compound; symmetry; theory; result
Mg₂Co₂In; Immm; r²SCAN; "partial DOS of Co 3d states at EF per eV and Co atom 0.48; partial DOS of In 5s states at EF per eV and In atom 0.045; partial DOS of In 5p states at EF per eV and In atom 0.26"
CaIn₅S₈; F4̄3m; r²SCAN+rVV10; "partial DOS of Ca 3d states at EF per eV and Ca atom 0.096; partial DOS of In 5s states at EF per eV and In atom 0.24; partial DOS of In 5p states at EF per eV and In atom 0.084; partial DOS of S 3p states at EF per eV and S atom 0.11"
Sc₆Ni₂Si; Immm; r²SCAN; "partial DOS of Sc 3d states at EF per eV and Sc atom 0.73; partial DOS of Ni 3d states at EF per eV and Ni atom 0.27; partial DOS of Si 3p states at EF per eV and Si atom 0.12"
Fe2NiPt6; Fmmm; r²SCAN; "partial DOS of Fe 3d states at EF per eV and Fe atom 0.31; partial DOS of Ni 3d states at EF per eV and Ni atom 0.53; partial DOS of Pt 5d states at EF per eV and Pt atom 0.33"
BaAg₄In₂; I4/mcm; r²SCAN; "partial DOS of Ba 5d states at EF per eV and Ba atom 0.78; partial DOS of Ag 4d states at EF per eV and Ag atom 0.068; partial DOS of In 5s states at EF per eV and In atom 0.057; partial DOS of In 5p states at EF per eV and In atom 0.81"
BaBi₅; Immm; r²SCAN+rVV10; "partial DOS of Ba 5d states at EF per eV and Ba atom 0.35; partial DOS of Bi 6s states at EF per eV and Bi atom 0.048; partial DOS of Bi 6p states at EF per eV and Bi atom 0.51"
ScMgPdSn; F4̄3m; r²SCAN; "partial DOS of Sc 3d states at EF per eV and Sc atom 0.69; partial DOS of Pd 4d states at EF per eV and Pd atom 0.15; partial DOS of Sn 5s states at EF per eV and Sn atom 0.012; partial DOS of Sn 5p states at EF per eV and Sn atom 0.27"
Hf2ZrTaCo8; R3m; r²SCAN; "partial DOS of Hf 5d states at EF per eV and Hf atom 0.55; partial DOS of Zr 4d states at EF per eV and Zr atom 0.82; partial DOS of Ta 5d states at EF per eV and Ta atom 1.52; partial DOS of Co 3d states at EF per eV and Co atom 0.43"
Ba₂Al; I4/mmm; r²SCAN+rVV10; "partial DOS of Ba 5d states at EF per eV and Ba atom 0.46; partial DOS of Al 3p states at EF per eV and Al atom 0.58"
Pd8Cu3; C2/m; r²SCAN; "partial DOS of Pd 4d states at EF per eV and Pd atom 1.30; partial DOS of Cu 3d states at EF per eV and Cu atom 0.31"
ScTiAl₆; P4/mmm; r²SCAN; "partial DOS of Sc 3d states at EF per eV and Sc atom 0.43; partial DOS of Ti 3d states at EF per eV and Ti atom 0.98; partial DOS of Al 3p states at EF per eV and Al atom 0.14"
Y₄Ni₁₃C₄; Cmmm; r²SCAN; "partial DOS of Y 4d states at EF per eV and Y atom 0.27; partial DOS of Ni 3d states at EF per eV and Ni atom 0.47; partial DOS of C 2p states at EF per eV and C atom 0.20"
Pd₆SnTe; P4/mmm; r²SCAN; "partial DOS of Pd 4d states at EF per eV and Pd atom 0.49; partial DOS of Sn 5s states at EF per eV and Sn atom 0.068; partial DOS of Sn 5p states at EF per eV and Sn atom 0.35; partial DOS of Te 5s states at EF per eV and Te atom 0.052; partial DOS of Te 5p states at EF per eV and Te atom 1.12"
Ca₄InN; Cmcm; r²SCAN+rVV10; "partial DOS of Ca 3d states at EF per eV and Ca atom 0.28; partial DOS of In 5s states at EF per eV and In atom 0.008; partial DOS of In 5p states at EF per eV and In atom 0.70; partial DOS of N 2p states at EF per eV and N atom 0.028"
CaYNi₄Si₄; P4/mmm; r²SCAN; "partial DOS of Ca 3d states at EF per eV and Ca atom 0.39; partial DOS of Y 4d states at EF per eV and Y atom 0.65; partial DOS of Ni 3d states at EF per eV and Ni atom 0.62; partial DOS of Si 3p states at EF per eV and Si atom 0.32"
Sr₂ZnTaO₆; P2₁/c; r²SCAN; "partial DOS of Sr 4d states at EF per eV and Sr atom 0.018; partial DOS of Zn 3d states at EF per eV and Zn atom 0.25; partial DOS of Ta 5d states at EF per eV and Ta atom 0.028; partial DOS of O 2p states at EF per eV and O atom 0.47"
Cu₆TiNbS₈; P4̄m2; r²SCAN; "partial DOS of Cu 3d states at EF per eV and Cu atom 0.75; partial DOS of Ti 3d states at EF per eV and Ti atom 0.32; partial DOS of Nb 4d states at EF per eV and Nb atom 0.17; partial DOS of S 3p states at EF per eV and S atom 0.59"
LaScS₂; R3m; r²SCAN; "partial DOS of La 5d states at EF per eV and La atom 0.42; partial DOS of La 4f states at EF per eV and La atom 0.10; partial DOS of Sc 3d states at EF per eV and Sc atom 0.46; partial DOS of S 3p states at EF per eV and S atom 0.025"
BaAuAl; P2₁3; r²SCAN; "partial DOS of Ba 5d states at EF per eV and Ba atom 0.29; partial DOS of Au 5d states at EF per eV and Au atom 0.028; partial DOS of Al 3p states at EF per eV and Al atom 0.26"
NaPb₂RhO₆; R3; r²SCAN; "partial DOS of Pb 6s states at EF per eV and Pb atom 0.017; partial DOS of Pb 6p states at EF per eV and Pb atom 0.024; partial DOS of Rh 4d states at EF per eV and Rh atom 1.25; partial DOS of O 2p states at EF per eV and O atom 0.15"
Sc4Mg3In; I4/mmm; r²SCAN; "partial DOS of Sc 3d states at EF per eV and Sc atom 1.11; partial DOS of In 5s states at EF per eV and In atom 0.010; partial DOS of In 5p states at EF per eV and In atom 0.17"
Sr₃Pt₃Al; Cmcm; r²SCAN; "partial DOS of Sr 4d states at EF per eV and Sr atom 0.35; partial DOS of Pt 5d states at EF per eV and Pt atom 0.22; partial DOS of Al 3p states at EF per eV and Al atom 0.54"
Pt₂GaSn; Pnma; r²SCAN; "partial DOS of Pt 5d states at EF per eV and Pt atom 0.22; partial DOS of Ga 4s states at EF per eV and Ga atom 0.077; partial DOS of Ga 4p states at EF per eV and Ga atom 0.28; partial DOS of Sn 5s states at EF per eV and Sn atom 0.063; partial DOS of Sn 5p states at EF per eV and Sn atom 0.44"
MgTiPd; P4/nmm; r²SCAN; "partial DOS of Ti 3d states at EF per eV and Ti atom 0.70; partial DOS of Pd 4d states at EF per eV and Pd atom 0.25"
ε-Cu3Sn; Cmcm; r²SCAN; "partial DOS of Cu 3d states at EF per eV and Cu atom 0.087; partial DOS of Sn 5s states at EF per eV and Sn atom 0.063; partial DOS of Sn 5p states at EF per eV and Sn atom 0.43"
AgPd₃Te₆; R3; r²SCAN+rVV10; "partial DOS of Ag 4d states at EF per eV and Ag atom 0.11; partial DOS of Pd 4d states at EF per eV and Pd atom 0.28; partial DOS of Te 5s states at EF per eV and Te atom 0.027; partial DOS of Te 5p states at EF per eV and Te atom 0.59"
Cr₃CoP₄; Pm; r²SCAN; "partial DOS of Cr 3d states at EF per eV and Cr atom 0.66; partial DOS of Co 3d states at EF per eV and Co atom 0.53; partial DOS of P 3p states at EF per eV and P atom 0.16"
Ni7PdPt3; P1; r²SCAN; "partial DOS of Ni 3d states at EF per eV and Ni atom 1.26; partial DOS of Pd 4d states at EF per eV and Pd atom 0.65; partial DOS of Pt 5d states at EF per eV and Pt atom 0.56"
Sr₂NiPd₃Ge₄; P4̄m2; r²SCAN; "partial DOS of Sr 4d states at EF per eV and Sr atom 0.41; partial DOS of Ni 3d states at EF per eV and Ni atom 0.73; partial DOS of Pd 4d states at EF per eV and Pd atom 0.27; partial DOS of Ge 4s states at EF per eV and Ge atom 0.049; partial DOS of Ge 4p states at EF per eV and Ge atom 0.51"
Sc2FeC2; Pnma; r²SCAN; "partial DOS of Sc 3d states at EF per eV and Sc atom 0.37; partial DOS of Fe 3d states at EF per eV and Fe atom 0.50; partial DOS of C 2p states at EF per eV and C atom 0.18"
Ti₃SnN₂; P6₃/mmc; r²SCAN; "partial DOS of Ti 3d states at EF per eV and Ti atom 0.96; partial DOS of Sn 5s states at EF per eV and Sn atom 0.053; partial DOS of Sn 5p states at EF per eV and Sn atom 0.18; partial DOS of N 2p states at EF per eV and N atom 0.17"
ordered Mg₀.₅Zn₁.₅Rh; P2₁/m; r²SCAN; "partial DOS of Rh 4d states at EF per eV and Rh atom 0.52; partial DOS of Zn 3d states at EF per eV and Zn atom 0.013"